DFT results

[DFT-PBE] Ir2S3 in Pbcn: cell volume V = 320.2 Å³, number of atoms in the cell = 20